DFT results

zinc blende gallium monoarsenide (F-43m, No. 216), substitutional zinc impurity at the gallium site paired with a gallium monovacancy / r²SCAN (remark: Zn_Ga–v_Ga can rearrange into a lower defect; v_Ga can rearrange into a lower defect) / complex binding energy ((Zn(Ga)–V(Ga))[−2] formed from Zn(Ga)[−1] + V(Ga)[−1], energy cost of separating the pair) -0.20 eV / complex binding energy ((Zn(Ga)–V(Ga))[−3] formed from Zn(Ga)[−1] + V(Ga)[−2], energy cost of separating the pair) -0.36 eV / complex binding energy ((Zn(Ga)–V(Ga))[−4] formed from Zn(Ga)[−1] + V(Ga)[−3], energy cost of separating the pair) -0.82 eV